LDA run on Ge2Sc2Te5 (P-3m1, #164) finished: unit cell volume = 244.2 Å³, number of atoms in the cell = 9
PET-OMat-S (machine-learned potential) run on BiLa2N (P4/nmm, #129) finished: unit cell volume = 224.1 Å³, number of formula units Z = 2, volume per atom = 28.01 Å³
r²SCAN run on Mo12NbV6 (P-1, #2) finished: unit cell volume (Z = 1) = 283.9 Å³
PBEsol run on CdMgO6Sn2 (R3, #146) finished: unit cell volume (hexagonal axes) = 361.4 Å³, number of formula units Z = 3
PET-OMat-S (machine-learned potential) run on Al10RuTi5 (P4mm, #99) finished: unit cell volume (Z = 1) = 250.9 Å³, volume per atom = 15.68 Å³
r2SCAN+SOC run on Pd5AuSn3 (P63/mcm) finished: unit cell volume (18 atoms) = 308.3 Å³
optB88-vdW run on Sc2SeTe2 (R-3m) finished: unit cell volume (hexagonal axes) = 421.0 Å³, number of formula units Z = 3
r2SCAN+rVV10 run on Bi2Sb2Se5Te (P-1, #2) finished: unit cell volume = 1217 Å³, number of formula units Z = 4
r²SCAN run on AsInNi5 (P4/mmm, #123) finished: unit cell volume (Z = 1) = 89.53 Å³, volume per atom = 12.79 Å³
PBEsol run on Pd2Ir3Ni2 (R3m) finished: unit cell volume (hexagonal axes, 21 atoms) = 278.1 Å³, volume per atom = 13.24 Å³
r²SCAN run on Co2PtNi8 (C2/m) finished: unit cell volume = 243.2 Å³, number of formula units Z = 2, volume per atom = 11.05 Å³
r2SCAN+rVV10 run on AlLiSeTe (Cc, #9) finished: unit cell volume (Z = 4) = 418.1 Å³
PBE run on CaLi2O4Pb (I-42m, #121) finished: unit cell volume (16 atoms) = 207.8 Å³
PBE+D3(BJ) run on Ag2AlGaO2Se2 (Pm) finished: unit cell volume = 134.9 Å³, number of atoms in the cell = 8
r²SCAN run on Ca2CuPt (P2_1/m, #11) finished: unit cell volume = 184.8 Å³, number of atoms in the cell = 8
rSCAN run on AlNaSi (P-6m2, #187) finished: unit cell volume = 72.25 Å³, number of atoms in the cell = 3, volume per atom = 24.08 Å³
r²SCAN run on Ge15TaTe8Se8 (P1) finished: unit cell volume = 825.9 Å³, number of formula units Z = 1
PBEsol run on Al2FeZr6 (P-62m, #189) finished: unit cell volume = 175.5 Å³, number of atoms in the cell = 9
vdW-DF3-opt2 run on zirconium tetrachloride (P2/c, #13) finished: unit cell volume (Z = 2) = 268.7 Å³
MACE-MPA-0 (machine-learned potential) run on HfNb4 (C2/m, #12) finished: unit cell volume (10 atoms) = 190.0 Å³
rev-vdW-DF2 run on Sm2Mn3Sb4S12 (C2/m) finished: unit cell volume (Z = 2) = 902.2 Å³, volume per atom = 21.48 Å³
r2SCAN+rVV10 run on thallium(I) sulfide (P-3m1, #164) finished: unit cell volume = 90.00 Å³, number of formula units Z = 1
rVV10 run on BiS3Sb (Pmn2_1, #31) finished: unit cell volume (Z = 4) = 516.0 Å³, volume per atom = 25.80 Å³
r²SCAN run on HfZrO4 (I-4m2) finished: unit cell volume (12 atoms) = 170.2 Å³, volume per atom = 14.18 Å³